Task: estimate the r²SCAN result for Pd2ZnSi (Cmcm).
Answer: average Bader volume of Pd 16.8 Å^3, average Bader volume of Zn 12.0 Å^3 and average Bader volume of Si 11.4 Å^3

Q: What does r²SCAN give for Zn3GeF8 (#8)?
A: The average Bader volume of Zn is 9.9 Å^3, the average Bader volume of Ge is 18.9 Å^3 and the average Bader volume of F is 15.6 Å^3.

Task: estimate the r²SCAN result for MnNi5Rh4 (#12).
Answer: average Bader volume of Mn 10.0 Å^3, average Bader volume of Ni 10.8 Å^3 and average Bader volume of Rh 14.8 Å^3

Q: What does r²SCAN give for Pd8Zn2In (#71)?
A: The average Bader volume of Pd is 16.7 Å^3, the average Bader volume of Zn is 11.0 Å^3 and the average Bader volume of In is 14.3 Å^3.

Task: estimate the r²SCAN result for Yb3B5O12 (#53).
Answer: average Bader volume of Yb 11.7 Å^3, average Bader volume of B 1.2 Å^3 and average Bader volume of O 11.8 Å^3

Q: What does r²SCAN+rVV10 give for MgZr4Te8 (C2/m)?
A: The average Bader volume of Mg is 6.3 Å^3, the average Bader volume of Zr is 15.4 Å^3 and the average Bader volume of Te is 39.3 Å^3.

Q: What does r²SCAN give for TiRuIrIn (#216)?
A: The average Bader volume of Ti is 9.2 Å^3, the average Bader volume of Ru is 17.9 Å^3, the average Bader volume of Ir is 21.0 Å^3 and the average Bader volume of In is 13.9 Å^3.

Task: estimate the r²SCAN+U result for SrLaMo2O8 (#82).
Answer: average Bader volume of Sr 16.2 Å^3, average Bader volume of La 17.8 Å^3, average Bader volume of Mo 10.6 Å^3 and average Bader volume of O 14.7 Å^3

Q: What does r²SCAN give for Sc4Ru5Al (#123)?
A: The average Bader volume of Sc is 9.9 Å^3, the average Bader volume of Ru is 22.2 Å^3 and the average Bader volume of Al is 6.4 Å^3.

Q: What does r²SCAN+rVV10 give for PtIrS4 (#12)?
A: The average Bader volume of Pt is 15.9 Å^3, the average Bader volume of Ir is 15.5 Å^3 and the average Bader volume of S is 18.3 Å^3.

Task: estimate the r²SCAN result for TaMn2Co3 (#65).
Answer: average Bader volume of Ta 13.4 Å^3, average Bader volume of Mn 11.3 Å^3 and average Bader volume of Co 13.5 Å^3

Q: What does r²SCAN give for CuZn2AlS4 (#121)?
A: The average Bader volume of Cu is 14.1 Å^3, the average Bader volume of Zn is 12.9 Å^3, the average Bader volume of Al is 5.3 Å^3 and the average Bader volume of S is 26.6 Å^3.

Task: estimate the r²SCAN result for Tl2P2S6 (#71).
Answer: average Bader volume of Tl 30.4 Å^3, average Bader volume of P 10.0 Å^3 and average Bader volume of S 29.2 Å^3

Task: estimate the r²SCAN+rVV10 result for GeVTe3 (#148).
Answer: average Bader volume of Ge 19.5 Å^3, average Bader volume of V 12.6 Å^3 and average Bader volume of Te 36.3 Å^3

Q: What does r²SCAN+U give for RbMnPO4 (#4)?
A: The average Bader volume of Rb is 26.6 Å^3, the average Bader volume of Mn is 12.3 Å^3, the average Bader volume of P is 2.8 Å^3 and the average Bader volume of O is 17.3 Å^3.

Q: What does r²SCAN give for Y10CoAl3 (#194)?
A: The average Bader volume of Y is 22.5 Å^3, the average Bader volume of Co is 33.2 Å^3 and the average Bader volume of Al is 36.7 Å^3.

Q: What does r²SCAN give for Ir6Zn5Sn (#71)?
A: The average Bader volume of Ir is 18.0 Å^3, the average Bader volume of Zn is 9.7 Å^3 and the average Bader volume of Sn is 12.7 Å^3.

Task: estimate the r²SCAN+rVV10 result for Pb6WO6(BO3)2 (#63).
Answer: average Bader volume of Pb 23.6 Å^3, average Bader volume of W 11.7 Å^3, average Bader volume of B 1.5 Å^3 and average Bader volume of O 15.2 Å^3

Q: What does r²SCAN give for Ti4Ta2C3P3 (#15)?
A: The average Bader volume of Ti is 8.7 Å^3, the average Bader volume of Ta is 12.0 Å^3, the average Bader volume of C is 12.9 Å^3 and the average Bader volume of P is 18.9 Å^3.

Task: estimate the r²SCAN+rVV10 result for Cs2La2CeSe6 (C2/m).
Answer: average Bader volume of Cs 39.7 Å^3, average Bader volume of La 22.4 Å^3, average Bader volume of Ce 19.7 Å^3 and average Bader volume of Se 40.8 Å^3

Q: What does r²SCAN give for NbNiIr (#194)?
A: The average Bader volume of Nb is 11.9 Å^3, the average Bader volume of Ni is 11.7 Å^3 and the average Bader volume of Ir is 18.4 Å^3.

Q: What does r²SCAN give for Y3Co2Sn4 (#12)?
A: The average Bader volume of Y is 17.1 Å^3, the average Bader volume of Co is 16.8 Å^3 and the average Bader volume of Sn is 30.2 Å^3.

Q: What does r²SCAN give for Mo6Fe7 (R-3m)?
A: The average Bader volume of Mo is 15.2 Å^3 and the average Bader volume of Fe is 11.6 Å^3.

Q: What does r²SCAN give for La2Pt3AuAs4 (#115)?
A: The average Bader volume of La is 21.5 Å^3, the average Bader volume of Pt is 21.8 Å^3, the average Bader volume of Au is 21.3 Å^3 and the average Bader volume of As is 18.1 Å^3.

Task: estimate the r²SCAN result for CaIn2F8 (#12).
Answer: average Bader volume of Ca 12.0 Å^3, average Bader volume of In 10.4 Å^3 and average Bader volume of F 11.8 Å^3

Q: What does r²SCAN give for Nb4SiB (P4/mcc)?
A: The average Bader volume of Nb is 15.4 Å^3, the average Bader volume of Si is 16.7 Å^3 and the average Bader volume of B is 11.6 Å^3.

Q: What does r²SCAN give for SrPd4SnAs2 (#123)?
A: The average Bader volume of Sr is 17.9 Å^3, the average Bader volume of Pd is 20.0 Å^3, the average Bader volume of Sn is 17.5 Å^3 and the average Bader volume of As is 20.7 Å^3.

Q: What does r²SCAN give for Y3Au4Si4 (#71)?
A: The average Bader volume of Y is 15.7 Å^3, the average Bader volume of Au is 25.0 Å^3 and the average Bader volume of Si is 17.4 Å^3.

Task: estimate the r²SCAN+U result for BaSrMo2O6 (I4/mmm).
Answer: average Bader volume of Ba 20.7 Å^3, average Bader volume of Sr 16.6 Å^3, average Bader volume of Mo 10.2 Å^3 and average Bader volume of O 12.5 Å^3

Task: estimate the r²SCAN+rVV10 result for ordered Cd0.5Zn0.5SnAs2 (#82).
Answer: average Bader volume of Cd 22.9 Å^3, average Bader volume of Zn 16.3 Å^3, average Bader volume of Sn 24.9 Å^3 and average Bader volume of As 30.6 Å^3

Q: What does r²SCAN give for SrLa (#129)?
A: The average Bader volume of Sr is 40.1 Å^3 and the average Bader volume of La is 53.2 Å^3.

Q: What does r²SCAN give for La4Pd2Au5 (#10)?
A: The average Bader volume of La is 21.7 Å^3, the average Bader volume of Pd is 22.6 Å^3 and the average Bader volume of Au is 27.8 Å^3.